rhombohedral BaSnF6 [R-3m]
functional: r2SCANh
computed band gap: 7.16 eV

TaPtS4 [P2/m], on the lattice of VPtS4
functional: rev-vdW-DF2
computed band gap: 0.00 eV

monoclinic Si2H8N2 [P2_1/c]
functional: r2SCAN
computed band gap: 3.17 eV

chalcopyrite ZnSnAs2 [I-42d]
functional: HISS
computed band gap: 1.14 eV
measured: band gap = 0.73 eV

Mg8Mn3O11 [R-3m]
functional: HSE06
computed band gap: 4.12 eV

monoclinic BaAgCrTe3(010) surface [P2_1/m], d_slab = 8.5 Å
functional: HSE06
remark: doubtful: the k-mesh, or the interpolation on it, may be too coarse
computed band gap: 0.00 eV

monoclinic BaUBr6 [Cc]
functional: HSE06
computed band gap: 3.04 eV

orthorhombic Ti2CrSn4 [Cmce]
functional: r2SCAN
computed band gap: 0.00 eV

tetragonal BaCa2Mg [P4/mmm]
functional: HSE06
computed band gap: 0.00 eV

triclinic Na4Fe(P3O9)2·2H2O [P-1]
functional: r2SCAN+U
computed band gap: 3.37 eV

monoclinic Th4Cm3O14 [C2/m]
functional: HSE06
computed band gap: 1.37 eV

monoclinic TiSiGe [P2/c]
functional: r2SCAN
computed band gap: 0.00 eV

orthorhombic Mg2Ir2B [Immm]
functional: PBEsol
computed band gap: 0.00 eV

tetragonal TiTa2Ru3 [P4/mmm]
functional: LDA
computed band gap: 0.00 eV

MnPdPtO6 [P-31c], spins ferromagnetic
functional: HSE06
computed band gap: 2.40 eV

trigonal V9TlSn2 [P-3c1]
functional: r2SCAN
computed band gap: 0.00 eV

hexagonal NbTe [P6_3/mmc]
functional: HISS
computed band gap: 0.00 eV

MnNb2O6 [P42/mnm]
functional: HSE12
computed band gap: 2.85 eV

triclinic C25H28N2O12S2 [P1]
functional: HSE06
computed band gap: 3.43 eV

hexagonal TlNiCl3 [P6_3/mmc]
functional: r2SCAN+U
computed band gap: 3.22 eV

triclinic Cs2U2W2O13 [P-1]
functional: HSE06
computed band gap: 3.94 eV

rhombohedral ordered Mg0.8Zn0.2Se [R3m]
functional: HSE06
computed band gap: 2.99 eV

HgCdSi2As4 [I-4]
functional: DD-RSH-CAM with spin-orbit coupling
computed band gap: 0.95 eV

tetragonal Mg2AgInSe4 [I-42m]
functional: M06-SX
computed band gap: 2.38 eV